| formula | space group | theory | result |
|---|---|---|---|
| Sc$_8$P$_3$Se$_4$ | C2/m, #12 | r²SCAN | average QTAIM charge of Sc 1.51 e; average QTAIM charge of P -1.99 e; average QTAIM charge of Se -1.53 e |
| CsK2Au3 | P4/mmm | r²SCAN | average QTAIM charge of Cs 0.75 e; average QTAIM charge of K 0.79 e; average QTAIM charge of Au -0.77 e |